Simulation summary

crystal, space group, method, Poisson's ratio (Hill average), longitudinal speed of sound in a polycrystal [km/s], transverse speed of sound in a polycrystal [km/s], elastic Debye temperature [K]
NbVMn2, Fm-3m, r2SCAN, 0.297, 6.954, 3.738, 529.2